Simulation summary

## PdCo3Fe (P-1, #2), uniaxial [010] strain of +1.5%
DFT-PBEsol results
magnetic moment: 1.59 μB per atom

## Bi2Ca2Sr2O (I4/mmm, #139)
r2SCAN + spin-orbit coupling results
remark: The undoped crystal's own electrons and holes change the coefficient by 10 μV/K or more up to 10¹⁸ per cm³ at 900 K, and the second set's often at heavier doping and lower temperature too. Those values hang on the gap, and on giving electrons and holes the same relaxation time. r2SCAN usually makes a gap too narrow. HSE06 gives these bands a gap of 0.75 eV
undoped electrical conductivity over relaxation time at 300 K: 8.7e-06 ×10¹⁸ per Ω m s
undoped electrical conductivity over relaxation time at 600 K: 0.0088 ×10¹⁸ per Ω m s
undoped electrical conductivity over relaxation time at 900 K: 0.11 ×10¹⁸ per Ω m s

## BiTiTe2 (P-6m2, #187)
DFT-PBEsol results
mean density of states in a window of roughly ±0.2 eV centred on EF: 0.700 states/eV per atom
mean magnitude of the group velocity on the Fermi surface: 3.912 10⁵ m/s
spin polarization near the Fermi level: 1.29 %
arithmetic mean of the Voigt and Reuss shear moduli: 18.02 GPa
VRH Young's modulus: 48.71 GPa
second-order elastic constant C11: 90.20 GPa

## gamma-magnesium orthogermanate, migration of the magnesium vacancy, ion charge: 2, path: the easiest
HSE06 on a learned potential's paths results
migration barrier: 0.75 eV

## P63/mmc Ru(0001)/Fddd RuGa2(001)
r2SCAN+rVV10 results
remark: this method failed a lab check: work of separation
work of interfacial separation: 4.82 J m⁻²

## amorphous Sb44Se56
r2SCAN+rVV10 results
remark: a learned potential made the glass; this method failed its lab check; its conductivities tend to be low
κAF at 600 K: 0.177 W/m-K

## Hg5CsBr11 (C2/m, #12)
r2SCAN+rVV10 results
Vzz(Cs): -6.92 ×10²¹ V/m²
electric field gradient asymmetry η at the cesium nucleus: 0.65
magnitude of CQ(Cs): 0.574 MHz
highest ν_NQR(Cs): 0.117 MHz

## Cu3MoO9S (Pnma, #62)
r2SCAN+U results
Vzz(Mo): 4.33 ×10²¹ V/m²
electric field gradient asymmetry η at the molybdenum nucleus: 0.94
magnitude of CQ(Mo): 2.30 MHz
highest ν_NQR(Mo): 0.614 MHz
Vzz(S): -0.34 ×10²¹ V/m²
electric field gradient asymmetry η at the sulfur nucleus: 0.60

## PaTlLiSe3 (P21/m, #11)
r2SCAN+rVV10 results
volume: 28.4 Å³/atom

## Mn2ZnF6 (P42/mnm, #136), calculated at 300 K
r2SCAN+U results
lattice thermal conductivity along the a axis within a single 100 nm grain: 4.4 W/m-K
intragranular κ_lat along the b axis (grain size 100 nm): 4.4 W/m-K
intragrain lattice thermal conductivity along c for a grain size of 100 nm: 5.5 W/m-K

## Zn2Ge2AsP3 (C2, #5), vacancy on the zinc sublattice, at the allowed chemical potentials that minimize its formation energy
r2SCAN with HSE06 band edges results
remark: further charges may be stable
formation energy ΔEf with the Fermi level at the center of the bandgap: 1.48 eV

## zirconia (P42/nmc, #137), lithium-on-zirconium substitution
DFT-HSE06 results
remark: further charges may be stable
transition level ε(2+/-) measured from the VBM: 1.27 eV
transition level ε(2+/-) measured down from the CBM: 4.46 eV
transition level ε(-/3-) measured from the VBM: 1.81 eV
transition level ε(-/3-) measured down from the CBM: 3.92 eV